First-principles data

Crystal & Symmetry & Theory & Volume of the unit cell (Z = 4) [Å³] \\
\hline
zinc selenite & Pnma, #62 & r2SCAN meta-GGA & 229.2 \\